DFT results

Li2AlGaTe4 [No. 82] was studied in PET-MAD-S 1.6 (machine-learned potential), where its unit-cell volume equals 480.0 Å³ and its number of formula units Z equals 2. Ba3RhBi [No. 221] was studied in r2SCAN+rVV10, where its unit cell volume equals 192.3 Å³ and its number of atoms in the cell equals 5.